According to DFT-r2SCAN, electron self-trapping in orthorhombic Ca2Si (remark: no self-trapped carrier was found) has a trapping energy of 0.00 eV.

According to DFT-r2SCAN, Sc6TeSe2S3 (space group C2/m) has an electrons per atom (filled shells, Sc 3d) of 2.0, a band centre from the Fermi level (filled shells, Sc 3d) of -3.24 eV, an electrons per atom (filled shells, Te 5s) of 1.7, a band centre from the Fermi level (filled shells, Te 5s) of -12.72 eV, an electrons per atom (filled shells, Te 5p) of 4.7 and a band centre from the Fermi level (filled shells, Te 5p) of -4.22 eV.